First-principles data

Calculations on ZnBiAs (space group P41212) with DFT (r2SCAN) yield a total magnetic moment of 0.00 μB per formula unit. Calculations on TiSn₂O₄ (space group #135) with HSEsol yield a net moment m per formula unit of 0.00 μB.